Calculated properties

[r2SCAN+U] Ruddlesden-Popper SrNdCoO4 (I4mm): unit cell volume = 173.5 Å³, number of atoms in the cell = 14
[LAK] tetragonal PbGeP2 (I-42d): volume of the unit cell (Z = 4) = 412.4 Å³